DFT results

Calculations on CdGaSbS (R3m) with PET-OMAD-S (machine-learned potential) yield a lowest Γ-point phonon frequency excluding acoustic modes (imaginary reported as negative) of 41.88 cm^-1, an αV/3 (300 K) of 7.521 ppm/K, a basal-plane linear expansion coefficient α⊥ at 300 K of 9.720 ppm/K, a c-axis coefficient of thermal expansion (CTE) at 300 K of 3.123 ppm/K, a heat-capacity-weighted average of the mode Grüneisen parameters at 300 K of 0.793 and a heat capacity Cp at 300 K of 94.64 J/(mol K).

Calculations on A15 Mo3Ga (Pm-3n) with PET-OMAD-S (machine-learned potential) yield a lowest Γ-point phonon frequency excluding acoustic modes (imaginary reported as negative) of 145.5 cm^-1, an αV/3 (300 K) of 6.478 ppm/K, a heat-capacity-weighted average of the mode Grüneisen parameters at 300 K of 1.732, a heat capacity Cp at 300 K of 93.28 J/(mol K) and a S at 298.15 K of 112.96 J/(mol K).

Calculations on ordered Sc0.75Ga0.25N (Cmmm) with r2SCAN yield a lowest Γ-point phonon frequency excluding acoustic modes (imaginary reported as negative) of 90.95 cm^-1, an αV/3 (300 K) of 10.00 ppm/K, a heat-capacity-weighted average of the mode Grüneisen parameters at 300 K of 2.208, a heat capacity Cp at 300 K of 38.98 J/(mol K) and a S at 298.15 K of 34.60 J/(mol K).

Calculations on CrMn2Si (Fm-3m) with r2SCAN yield a lowest Γ-point phonon frequency excluding acoustic modes (imaginary reported as negative) of 200.8 cm^-1, an αV/3 (300 K) of 7.394 ppm/K, a heat-capacity-weighted average of the mode Grüneisen parameters at 300 K of 1.896, a heat capacity Cp at 300 K of 88.16 J/(mol K) and a S at 298.15 K of 84.72 J/(mol K).